formula & space group & system & theory & remark & result \\
\hline
tetragonal ZnRh5Y2Ge2 & P4/mbm & - & r2SCAN & - & interband ε2 (0.5 eV) 69; interband ε2 (0.75 eV) 50; interband ε2 (1 eV) 41; interband ε2 (1.25 eV) 34; interband ε2 (1.5 eV) 26; interband ε2 (2 eV) 21 \\
rhombohedral Np3Ba4KO12 & R-3 & - & r2SCAN+U & - & field gradient Vzz (K) -1.08 ×10²¹ V/m²; field gradient's asymmetry (K) 0.00; quadrupole coupling size (K) 1.58 MHz; highest NQR line (K) 0.788 MHz \\
monoclinic InRuPa & C2/m & - & r2SCAN & - & unscreened plasma energy of free electrons 2.64 eV; least unscreened plasma energy over polarisations 1.85 eV; lowest plasmon 13.13 eV; sunlight absorbed by an opaque piece 47 %; daylight through a 10 nm film 23 %; width of hyperbolic range 0.00 eV \\
monoclinic Lu2Ge2O7 & C2/m & - & r2SCAN & - & field gradient Vzz (Lu) 17.0 ×10²¹ V/m²; field gradient's asymmetry (Lu) 0.86; quadrupole coupling size (Lu) 1439 MHz; highest NQR line (Lu) 284 MHz; field gradient Vzz (Ge) 5.92 ×10²¹ V/m²; field gradient's asymmetry (Ge) 0.22 \\
amorphous HfAl2O5 & - & Cd on Al's site, mean over sites & HSE06 & this method missed its lab check; a learned potential made the glass; only 3 of 6 sites gave a value & vertical level above valence band (charge 0 to -1) 2.45 eV; vertical level below conduction band (charge 0 to -1) 3.41 eV \\
CdGeO3 perovskite & Pnma & - & r2SCAN & - & rms displacement at 298 K (O, a) 0.076 Å; rms displacement at 298 K (O, b) 0.074 Å; rms displacement at 298 K (O, c) 0.071 Å \\
C2/m Lu2Si2O7(010) on P42/mnm GeO2(100), fit 2 & - & - & r2SCAN+rVV10 & - & work of separation 0.491 J/m²; shortest distance across 2.34 Å; interface dipole -0.519 eV \\
trigonal Al2Pt2MgY & P-3m1 & - & r2SCAN & - & mean Bader basin volume (Y) 15.4 Å³; mean Bader basin volume (Mg) 5.4 Å³; mean Bader basin volume (Pt) 35.4 Å³; mean Bader basin volume (Al) 9.0 Å³ \\
orthorhombic ZrKF5 & Immm & (001) in-plane biaxial strain of -0.5% & PBEsol & - & lowest optical phonon at the zone centre (negative if imaginary) 34.78 cm⁻¹; mean electronic relative permittivity 1.944; long-wavelength refractive index (mean over directions) 1.394 \\
tetragonal AlIr5Mg2B2(110) & P4/mbm & - & r2SCAN & - & work function 4.35 eV \\
tetragonal MnCa2F6 & P42/mnm & - & r2SCAN+U & - & bulk modulus 79 GPa \\
LaSi3As5 & R3m & - & r2SCAN+rVV10 & - & magnetic moment 0.00 μB per atom \\
tetragonal PbPt2Li4Ge & P-4m2 & - & r2SCAN & - & formation energy -0.59 eV per atom \\
triclinic NaBrCl3 & P1 & - & r2SCAN+rVV10 & - & volume 27.5 Å³ per atom \\
α-Sb2Te3 & - & holes & r2SCAN + spin-orbit coupling & The undoped crystal's own electrons and holes change the coefficient by 10 μV/K or more up to 10¹⁸ per cm³ at 300 K, up to 10¹⁹ at 600 K and up to 10²⁰ at 900 K, and the second set's often at heavier doping and lower temperature too. Those values hang on the gap, and on giving electrons and holes the same relaxation time. r2SCAN usually makes a gap too narrow. HSE06 gives these bands a gap of 0.04 eV & highest power factor over relaxation time (300 K) 22 ×10¹⁰ W/(m K² s); highest power factor over relaxation time (600 K) 44 ×10¹⁰ W/(m K² s); highest power factor over relaxation time (900 K) 65 ×10¹⁰ W/(m K² s) \\
trigonal MnHfSb2 & P-3m1 & - & r2SCAN & - & states at Fermi level with spin-orbit coupling 0.35 per eV per atom \\
orthorhombic Cr2CoSeS3 & Imm2 & temperature: 300 K & r2SCAN & - & frequency below which heat is carried in 100 nm grains (50%) 79 cm-1; frequency below which heat is carried in 100 nm grains (90%) 163 cm-1 \\
CaAl12O19 & P63/mmc & neutral Al vacancy, site 12k at 0.17 0.34 0.11, Al-rich & r2SCAN & - & formation energy 11.29 eV \\
rhombohedral In5P4As & R3m & - & AM05 & - & formation energy -0.21 eV per atom \\
cubic RhZrAs & F-43m & - & r2SCAN & without LO-TO splitting & highest zone-center phonon 222 cm⁻¹ \\
tetragonal Zn3Pd4Sr2Ge & P-4m2 & - & r2SCAN & - & states at the Fermi level per eV per atom of its element (Sr 4d) 0.58; states at the Fermi level per eV per atom of its element (Pd 4d) 0.24; states at the Fermi level per eV per atom of its element (Zn 3d) 0.007; states at the Fermi level per eV per atom of its element (Ge 4s) 0.035; states at the Fermi level per eV per atom of its element (Ge 4p) 0.95 \\
cubic perovskite IrBaO3 & - & - & MS2 & - & formation energy -1.54 eV per atom \\
trigonal ScAg2Cs3Cl8 & P-3m1 & - & r2SCAN+rVV10 & - & energy above hull 82 meV/atom; cohesive energy 3.57 eV/atom; density 3.55 g/cm³ \\
trigonal Sr3TeSe2 & P-3m1 & - & r2SCAN+rVV10 shifted to the HSE06 gap & - & calculated onset above band gap 0.65 eV; onset of direct absorption at 10 per μm 3.56 eV; direct absorption at 589 nm 0.00 per μm; efficiency of an ideal solar cell 0.5 μm thick by direct absorption 2.2 % \\
Cs2TlRuI6 & R-3 & - & r2SCAN+rVV10 & - & sizes of spin moments (with spin-orbit coupling, Ru) 0.82 μB \\
Mg6Sn2Si & Immm & - & r2SCAN shifted to the HSE06 gap & - & calculated onset above band gap 1.45 eV; onset of direct absorption at 10 per μm 2.22 eV; direct absorption at 589 nm 3.4 per μm; efficiency of an ideal solar cell 0.5 μm thick by direct absorption 2.3 % \\
fibrous red P & P-1 & Si on P's site, site 2i at 0.08 0.42 0.07 & HSE06 & - & transition level above valence band (+1/0) 0.91 eV; transition level below conduction band (+1/0) 1.43 eV; transition level above valence band (0/-1) 1.29 eV; transition level below conduction band (0/-1) 1.05 eV \\
hexagonal NiZr2AsP(11-20) & P63/mmc & 7.6 Å thick film & BEEF-vdW & - & density of states within about 0.2 eV of the Fermi level 0.678 states/eV per atom \\
trigonal Te2Se & P-3m1 & - & r2SCAN+rVV10 & - & field gradient Vzz (Te) 7.94 ×10²¹ V/m²; field gradient's asymmetry (Te) 0.00; field gradient Vzz (Se) 6.39 ×10²¹ V/m²; field gradient's asymmetry (Se) 0.00 \\
tetragonal GaPdLaN & P4/nmm & neutral missing nitrogen atom (V_N), pure-element reservoirs, 32-atom supercell & PBEsol & - & formation energy 2.32 eV \\
orthorhombic Ag2SiSTe2 & Cmc21 & - & HISS & - & calculated band gap 1.66 eV \\
C15 Co2Ta & Fd-3m & - & EAM (force field) & - & lowest optical phonon at the zone centre (negative if imaginary) 62.95 cm⁻¹ \\